Calculated properties

Formula & Symmetry & Case & experimental value & Functional & Remark & Result \\
\hline
trigonal Ni5CoH3 & P31m, No. 157 & - & - & r²SCAN & - & net moment 0.0 μB per atom \\
orthorhombic CdAgRbSe2 & Cmme, No. 67 & - & - & r²SCAN+rVV10 & - & field gradient Vzz (Rb) 0.28 ×10²¹ V/m²; field gradient's asymmetry (Rb) 0.81; quadrupole coupling size (Rb) 0.901 MHz; highest NQR line (Rb) 0.497 MHz; field gradient Vzz (Ag) -21.0 ×10²¹ V/m²; field gradient's asymmetry (Ag) 0.32 \\
SrCu2GeS4 & P3221 & (10-10) surface, ending in half a plane of S over Ge, from the bulk band edges & - & HSE06 & - & surface electron affinity 3.1 eV \\
monoclinic C4H14N2O10Te2V2 & P2_1/c, No. 14 & - & - & r²SCAN + SOC & - & r2SCAN gap with the coupling 3.20 eV \\
wurtzite-derived Zn2PN3 & - & V_Zn⁰ center, at the Zn-rich extreme & - & r²SCAN & - & defect formation energy 4.6 eV \\
orthorhombic AgYbRaSe3 & Cmcm, No. 63 & - & - & r²SCAN+rVV10 & - & mean Bader basin volume (Ag) 20.0 Å³; mean Bader basin volume (Ra) 30.4 Å³; mean Bader basin volume (Yb) 15.6 Å³; mean Bader basin volume (Se) 32.6 Å³ \\
monoclinic Ta3YO9 & P2_1/m, No. 11 & - & - & r²SCAN & - & volume 12 Å³ per atom \\
sphalerite (zinc monosulfide) & - & - & C44 46.1 GPa (cubic, 293 K) & PBE+D3 & - & elastic constant C33 103 GPa; elastic constant C44 47.1 GPa; elastic constant C66 47.1 GPa \\
cubic VPbO3 & Pm-3m, No. 221 & - & - & r²SCAN & - & largest atomic moment 0.87 μB; magnetisation 0.20 T; size of the spin polarisation at Fermi level 100 %; lead of parallel spins over the best other order 13 meV per magnetic atom \\
Sb(0001) on LiCl(110) (rock salt structure) & - & - & - & r²SCAN+rVV10 & this method failed a lab check: a work of adhesion's change between two substrates & work of separation 0.230 J/m²; work of adhesion (at most twice the metal's surface energy) 0.232 J/m²; contact angle 103 degrees \\
orthorhombic WTi2Ta3 & Cmmm, No. 65 & - & - & r²SCAN & - & density of states within about 0.2 eV of the Fermi level 1.185 states/eV per atom \\
trigonal GeV2C2Sn & P3m1, No. 156 & - & - & r²SCAN & without LO-TO splitting & top optical phonon 595 cm⁻¹ \\